Computed values

Crystal & Space group & Case & Theory & Remark & Lowest optical phonon at the zone centre (negative if imaginary) [cm⁻¹] \\
\hline
tetragonal Cd$_2$HgSeTe$_2$ & #119 & - & PET-OMat-S (machine-learned potential) & - & 27.08 \\
tetragonal WMoC & #109 & - & DFT (r2SCAN) & - & 120.8 \\
ZnGeSi2P4 & I-4 & - & MACE-MPA-0 (machine-learned potential) & doubtful: it relaxed to a cell whose proportions differ from the given one's by over 8% & 73.27 \\
tetragonal YRh$_2$Si$_2$ & #139 & - & MACE-MPA-0 (machine-learned potential) & - & 125.5 \\
orthorhombic InCl & #63 & - & DFT (PBEsol) & - & 24.16 \\
Li2CP2 & I4/mmm & - & WC & - & 81.53 \\
trigonal Mg$_3$Sb$_2$ & #164 & +1.5% equibiaxial strain in (0001) & DFT (PBEsol) & - & 71.41 \\
CdBe4Au3 & R3 & - & MACE-MPA-0 (machine-learned potential) & - & 67.77 \\